First-principles data

At the r2SCAN with HSE06 band edges level, the point defect Al_{Ta} in titanite-type CaAlTaO5 shows a zero-phonon line (ZPL) for electron capture at q = -1 of 3.56 eV, a Franck–Condon relaxation energy on electron trapping by the -1 charge state of 1.20 eV, a mean phonon energy Eph for capture of an electron by the -1 charge state of 71 meV, a lower bound on the electron–phonon coupling strength (Huang–Rhys S) for electron capture at defect charge -1 of 16.9, a classical barrier for nonradiative electron capture in the -1 charge state of 1.15 eV and an emission peak energy for radiative electron capture in charge state -1 of 2.36 eV.
According to HSE06, the point defect Li_{Sr} in beta-Sr2SiO4 [P2_1/c, No. 14] (at (0.31, 0.16, 0.08) on a 4e lattice site) (remark: further charges may be stable) has a zero-phonon line (ZPL) for electron capture at q = 0 of 5.53 eV, a Franck–Condon relaxation energy on electron trapping by the 0 charge state of 1.53 eV, a mean phonon energy Eph for capture of an electron by the 0 charge state of 65 meV, a lower bound on the electron–phonon coupling strength (Huang–Rhys S) for electron capture at defect charge 0 of 23.7, a classical barrier for nonradiative electron capture in the 0 charge state of 2.62 eV and an emission peak energy for radiative electron capture in charge state 0 of 4.00 eV.
At the r2SCAN+rVV10 with HSE06 band edges level, the point defect Sb_{In} in Ba2InSbSe5 [Cmc2_1, No. 36] (remark: further charges may be stable; By its imaginary polar vibration the perfect crystal would distort at 0 K, and these numbers are for the undistorted form) shows a zero-phonon line (ZPL) for electron capture at q = +1 of 1.02 eV, a Franck–Condon relaxation energy on electron trapping by the +1 charge state of 0.38 eV, a mean phonon energy Eph for capture of an electron by the +1 charge state of 21 meV, a lower bound on the electron–phonon coupling strength (Huang–Rhys S) for electron capture at defect charge +1 of 18.1, a classical barrier for nonradiative electron capture in the +1 charge state of 0.28 eV and an emission peak energy for radiative electron capture in charge state +1 of 0.65 eV.
According to r2SCAN with HSE06 band edges, Hg vacancy in Mg2HgS3 [Fdd2] (remark: further charges may be stable) has a zero-phonon line (ZPL) for electron capture at q = +2 of 1.48 eV and a Franck–Condon relaxation energy on electron trapping by the +2 charge state of 1.34 eV.
According to r2SCAN with HSE06 band edges, the point defect Vac_{F} in CsSbF6 [R-3, No. 148] has a zero-phonon line energy E_ZPL for capture of a hole by the defect with charge 0 of 4.36 eV, a structural relaxation energy after a defect of charge 0 captures a hole of 2.02 eV, an average vibrational quantum for hole capture by a center of charge 0 of 42 meV, a classical hole capture barrier (q = 0) of 0.68 eV, a free-to-bound emission peak (radiative hole capture, initial q = 0) of 2.34 eV and a PL FWHM (300 K, hole capture, initial charge 0) of 0.84 eV.
According to r2SCAN with HSE06 band edges, interstitial Ta in AlTaO4 [C2/m] has a zero-phonon line energy E_ZPL for capture of a hole by the defect with charge +3 of 2.92 eV, a structural relaxation energy after a defect of charge +3 captures a hole of 1.01 eV, an average vibrational quantum for hole capture by a center of charge +3 of 66 meV, a lower bound on the electron–phonon coupling strength (Huang–Rhys S) for hole capture at defect charge +3 of 15.3 and a free-to-bound emission peak (radiative hole capture, initial q = +3) of 1.91 eV.
According to r2SCAN+rVV10 with HSE06 band edges, the point defect Br_{Cl} in ordered MgBr0.5Cl1.5 [R-3m, No. 166] has a zero-phonon line (ZPL) for electron capture at q = +1 of 5.72 eV, a Franck–Condon relaxation energy on electron trapping by the +1 charge state of 1.16 eV, a mean phonon energy Eph for capture of an electron by the +1 charge state of 26 meV, a lower bound on the electron–phonon coupling strength (Huang–Rhys S) for electron capture at defect charge +1 of 44.7, a classical barrier for nonradiative electron capture in the +1 charge state of 4.46 eV and an emission peak energy for radiative electron capture in charge state +1 of 4.56 eV.
According to r2SCAN+rVV10 with HSE06 band edges, the point defect Mo_{S} in 3R-MoS2 (Wyckoff site 3a, x = 0, y = 0, z = 0.25) has a zero-phonon line energy E_ZPL for capture of a hole by the defect with charge -1 of 0.85 eV, a structural relaxation energy after a defect of charge -1 captures a hole of 0.13 eV, an average vibrational quantum for hole capture by a center of charge -1 of 17 meV, a free-to-bound emission peak (radiative hole capture, initial q = -1) of 0.72 eV and a PL FWHM (300 K, hole capture, initial charge -1) of 0.20 eV.
At the r2SCAN with HSE06 band edges level, Li on Mg's site in Mg2ZnS3 [Cc] (site 4a at 0 0.08 0) shows a zero-phonon line (ZPL) for electron capture at q = 0 of 3.07 eV, a Franck–Condon relaxation energy on electron trapping by the 0 charge state of 0.61 eV, a mean phonon energy Eph for capture of an electron by the 0 charge state of 33 meV, a lower bound on the electron–phonon coupling strength (Huang–Rhys S) for electron capture at defect charge 0 of 18.5, a classical barrier for nonradiative electron capture in the 0 charge state of 2.49 eV and an emission peak energy for radiative electron capture in charge state 0 of 2.46 eV.
According to r2SCAN with HSE06 band edges, the point defect Nb_{V} in V2O3(SeO4)2 [C2/c, No. 15] (remark: further charges may be stable) has a zero-phonon line (ZPL) for electron capture at q = +3 of 2.58 eV, a Franck–Condon relaxation energy on electron trapping by the +3 charge state of 1.29 eV, a mean phonon energy Eph for capture of an electron by the +3 charge state of 66 meV, a lower bound on the electron–phonon coupling strength (Huang–Rhys S) for electron capture at defect charge +3 of 19.6, a classical barrier for nonradiative electron capture in the +3 charge state of 0.32 eV and an emission peak energy for radiative electron capture in charge state +3 of 1.29 eV.
At the r2SCAN with HSE06 band edges level, the point defect Ni_{Al} in Al5C3N [P6_3/mmc, No. 194] (Wyckoff position 4f (1/3, 2/3, 0.05)) shows a zero-phonon line (ZPL) for electron capture at q = 0 of 1.52 eV, a Franck–Condon relaxation energy on electron trapping by the 0 charge state of 0.83 eV, a mean phonon energy Eph for capture of an electron by the 0 charge state of 58 meV, a lower bound on the electron–phonon coupling strength (Huang–Rhys S) for electron capture at defect charge 0 of 14.3, a classical barrier for nonradiative electron capture in the 0 charge state of 0.14 eV and an emission peak energy for radiative electron capture in charge state 0 of 0.69 eV.
According to r2SCAN with HSE06 band edges, the point defect Ga_{Sr} in Sr3Ga2P4 [C2/c, No. 15] (Wyckoff site 8f, x = 0.12, y = 0.37, z = 0.54) (remark: further charges may be stable) has a zero-phonon line (ZPL) for electron capture at q = +1 of 1.17 eV, a Franck–Condon relaxation energy on electron trapping by the +1 charge state of 0.65 eV, a mean phonon energy Eph for capture of an electron by the +1 charge state of 19 meV, a lower bound on the electron–phonon coupling strength (Huang–Rhys S) for electron capture at defect charge +1 of 33.7, a classical barrier for nonradiative electron capture in the +1 charge state of 0.10 eV and an emission peak energy for radiative electron capture in charge state +1 of 0.52 eV.
At the r2SCAN+rVV10 with HSE06 band edges level, the point defect Mn_{Mo} in 2H-MoSeS shows a zero-phonon line energy E_ZPL for capture of a hole by the defect with charge -1 of 0.87 eV, a structural relaxation energy after a defect of charge -1 captures a hole of 0.06 eV, a free-to-bound emission peak (radiative hole capture, initial q = -1) of 0.81 eV and a PL FWHM (300 K, hole capture, initial charge -1) of 0.13 eV.
At the r2SCAN+rVV10 with HSE06 band edges level, the point defect N_{Se} in CuP2Se [Pbca, No. 61] shows a zero-phonon line energy E_ZPL for capture of a hole by the defect with charge -1 of 0.74 eV, a structural relaxation energy after a defect of charge -1 captures a hole of 0.10 eV, an average vibrational quantum for hole capture by a center of charge -1 of 29 meV, a lower bound on the electron–phonon coupling strength (Huang–Rhys S) for hole capture at defect charge -1 of 3.5, a classical hole capture barrier (q = -1) of 1.04 eV and a free-to-bound emission peak (radiative hole capture, initial q = -1) of 0.64 eV.
At the DD-RSH-CAM level, the point defect Ta_{Zr} in ordered Hf0.5Zr0.5O2 [Cmmm, No. 65] shows a zero-phonon line energy E_ZPL for capture of a hole by the defect with charge 0 of 5.00 eV, a structural relaxation energy after a defect of charge 0 captures a hole of 1.28 eV, an average vibrational quantum for hole capture by a center of charge 0 of 82 meV, a lower bound on the electron–phonon coupling strength (Huang–Rhys S) for hole capture at defect charge 0 of 15.6, a classical hole capture barrier (q = 0) of 2.72 eV and a free-to-bound emission peak (radiative hole capture, initial q = 0) of 3.72 eV.
At the r2SCAN with HSE06 band edges level, the point defect Vac_{W} in Aurivillius-phase Bi2W2O9 [Pbcn, No. 60] shows a zero-phonon line (ZPL) for electron capture at q = -5 of 1.80 eV, a Franck–Condon relaxation energy on electron trapping by the -5 charge state of 1.10 eV, a mean phonon energy Eph for capture of an electron by the -5 charge state of 47 meV, a lower bound on the electron–phonon coupling strength (Huang–Rhys S) for electron capture at defect charge -5 of 23.5, a classical barrier for nonradiative electron capture in the -5 charge state of 0.11 eV and an emission peak energy for radiative electron capture in charge state -5 of 0.70 eV.